Computed values

phonons at Γ and the response to a field (r2SCAN) run on tetragonal ordered MgSn0.5Si0.5P2 (I-4) finished: static dielectric constant εs (AMSET input) = 10.5, effective phonon energy for polar optical scattering = 47 meV
phonons at Γ and the response to a field (r2SCAN+rVV10) run on half-Heusler YNiSb finished: static dielectric constant εs (AMSET input) = 19.5, effective phonon energy for polar optical scattering = 26 meV